Simulation summary

* tetragonal Cu2ZnCl4 [I-42m, no. 121]: hybrid DFT (HSE06) volume of the unit cell (14 atoms) 321.8 Å³, volume per atom 22.99 Å³
* CaAg2F12 [P-4m2]: r2SCAN+rVV10 unit cell volume (Z = 1) 225.0 Å³
* tetragonal TaVS8 [P422, no. 89]: PET-OMat-S (machine-learned potential) unit cell volume 179.3 Å³, number of formula units Z 1
* rhombohedral Ti2SiN [R-3m, no. 166]: LAK cell volume (hexagonal axes, Z = 3) 153.5 Å³
* cubic MnRhCoSi [F-43m, no. 216]: DFT (PBEsol) volume of the unit cell (Z = 4) 191.1 Å³
* orthorhombic CdAsP [I2_12_12_1, no. 24]: r2SCAN+rVV10 unit cell volume 280.7 Å³, number of formula units Z 4
* orthorhombic ScAlNb2O8 [C222, no. 21]: DFT (PBEsol) unit cell volume 293.4 Å³, number of formula units Z 2
* Cd2STe [I41/amd]: DFT (PBEsol) unit-cell volume 374.4 Å³, number of formula units Z 4